Calculated properties

ordered MgBiS2I0.5Br0.5 [Cm, #8] by r2SCAN meta-GGA -> cell volume V (20 atoms) 501.7 Å³
MoW2NbSe8 [P-6m2, #187] by r²SCAN+rVV10 -> unit-cell volume (12 atoms) 252.3 Å³
CoCdO2 [R-3m, #166] by GGA-PBEsol -> conventional cell volume (hexagonal axes, Z = 3) 131.1 Å³, volume per atom 10.93 Å³
half-Heusler RuNbSb [F-43m, #216] by MACE-MPA-0 (machine-learned potential) -> unit cell volume (Z = 4) 236.2 Å³
ZnSrAsF [P4/nmm, #129] by SevenNet-0 (machine-learned potential) -> conventional cell volume (Z = 2) 157.2 Å³
LiBe3AlO5 [P63mc] by r2SCAN meta-GGA -> unit cell volume (Z = 2) 146.8 Å³, volume per atom 7.340 Å³
Sn2PdAuNi8 [P3m1, #156] by MACE-MPA-0 (machine-learned potential) -> volume of the unit cell (12 atoms) 160.5 Å³
ZrNbC [R3m] by DFT-LDA -> cell volume V (hexagonal axes) 133.9 Å³, number of atoms in the cell 9
Al5P3Sb2 [Imm2] by GGA-PBEsol -> cell volume 472.1 Å³, number of atoms in the cell 20
IrGeP [Pmn2_1, #31] by HISS -> cell volume V 92.95 Å³, number of atoms in the cell 6
chalcopyrite lithium gallium ditelluride by GGA-PBEsol -> unit-cell volume (Z = 4) 468.8 Å³
NiPdMg2 [P4/mmm, #123] by GGA-PBEsol -> unit cell volume 58.48 Å³, number of atoms in the cell 4, volume per atom 14.62 Å³
LiO2 [Fd-3m] by MACE-MPA-0 (machine-learned potential) -> cell volume 871.0 Å³, number of atoms in the cell 48, volume per atom 18.14 Å³
MoWO6 [P4mm, #99] by r2SCAN meta-GGA -> cell volume V 112.3 Å³, number of formula units Z 1, volume per atom 14.04 Å³
Sc4CO3 [I4/mmm] by r2SCAN meta-GGA -> unit cell volume 182.2 Å³, number of formula units Z 2, volume per atom 11.39 Å³
Bi3Ga3Te4Se2 [P-1, #2] by Hartree-Fock -> conventional cell volume 476.2 Å³, number of formula units Z 1